DFT results

Compound; Symmetry; Theory; Wavenumber of the most intense infrared band [1/cm]; IR intensity of the most intense mode [km/mol]; Combined IR intensity of all vibrational modes [km/mol]; Maximum polar LO phonon wavenumber [1/cm]
NaTmS2; R-3m, No. 166; r2SCAN meta-GGA; 191; 1095; 1436; 314
serrabrancaite (MnPO4·H2O); -; r²SCAN+U and HSE06; 3314; 2600; 10501; 3382
3R-LaCuO2; -; r2SCAN meta-GGA; 282; 1244; 2173; 700
SiSeS; C2/m, No. 12; r²SCAN+rVV10 and r²SCAN; 437; 831; 1051; 584
spinel Lu2MgSe4; -; r²SCAN+rVV10 and r²SCAN; 134; 944; 1948; 295